Computed values

1. MnCu$_2$GeTe$_2$S$_2$ (C2, #5): r²SCAN tellurium electric field gradient (V$_{zz}$) 49.2 ×10²¹ V/m², η$_Q$(Te) 0.04, sulfur electric field gradient (V$_{zz}$) 12.0 ×10²¹ V/m², η$_Q$(S) 0.08, S quadrupolar coupling constant C$_Q$ (absolute value) 20.1 MHz, highest nuclear quadrupole resonance frequency of sulfur 10.0 MHz
2. C$_4$H$_{12}$CuN$_{10}$O$_8$ (P2$_1$/c, #14): r2SCAN+rVV10 copper electric field gradient (V$_{zz}$) -4.34 ×10²¹ V/m², η$_Q$(Cu) 0.17, Cu quadrupolar coupling constant C$_Q$ (absolute value) 23.1 MHz, highest nuclear quadrupole resonance frequency of copper 11.6 MHz
3. Rb2SmYSe4 (P2/m): r2SCAN+rVV10 yttrium electric field gradient (V$_{zz}$) 1.25 ×10²¹ V/m², η$_Q$(Y) 0.18
4. GaAgSeS (Cc, #9): r²SCAN silver electric field gradient (V$_{zz}$) 6.07 ×10²¹ V/m², η$_Q$(Ag) 0.15, gallium electric field gradient (V$_{zz}$) -0.25 ×10²¹ V/m², η$_Q$(Ga) 0.99, Ga quadrupolar coupling constant C$_Q$ (absolute value) 1.04 MHz, highest nuclear quadrupole resonance frequency of gallium 0.599 MHz
5. Ga$_4$Cu$_3$MgCa$_2$ (P-4m2, #115): r²SCAN calcium electric field gradient (V$_{zz}$) 1.52 ×10²¹ V/m², η$_Q$(Ca) 0.24, Ca quadrupolar coupling constant C$_Q$ (absolute value) 1.50 MHz, highest nuclear quadrupole resonance frequency of calcium 0.319 MHz, magnesium electric field gradient (V$_{zz}$) -0.61 ×10²¹ V/m², η$_Q$(Mg) 0.00
6. VAlGaF$_6$ (P312, #149): r2SCAN+U fluorine electric field gradient (V$_{zz}$) -5.93 ×10²¹ V/m², η$_Q$(F) 0.88
7. YTaN2 (R-3m): r²SCAN nitrogen electric field gradient (V$_{zz}$) -0.63 ×10²¹ V/m², η$_Q$(N) 0.00, N quadrupolar coupling constant C$_Q$ (absolute value) 0.313 MHz, highest nuclear quadrupole resonance frequency of nitrogen 0.235 MHz
8. V4WMo (F-43m): r²SCAN vanadium electric field gradient (V$_{zz}$) 1.40 ×10²¹ V/m², η$_Q$(V) 0.00, V quadrupolar coupling constant C$_Q$ (absolute value) 1.75 MHz, highest nuclear quadrupole resonance frequency of vanadium 0.376 MHz, tungsten electric field gradient (V$_{zz}$) 0.00 ×10²¹ V/m², molybdenum electric field gradient (V$_{zz}$) 0.00 ×10²¹ V/m²
9. AgIrCa$_4$ (C2/c, #15): r²SCAN silver electric field gradient (V$_{zz}$) 3.10 ×10²¹ V/m², η$_Q$(Ag) 0.79
10. PbVO$_5$SeF (Pbca, #61): r²SCAN lead electric field gradient (V$_{zz}$) 8.04 ×10²¹ V/m², η$_Q$(Pb) 0.81, vanadium electric field gradient (V$_{zz}$) -6.42 ×10²¹ V/m², η$_Q$(V) 0.70, V quadrupolar coupling constant C$_Q$ (absolute value) 8.07 MHz, highest nuclear quadrupole resonance frequency of vanadium 1.64 MHz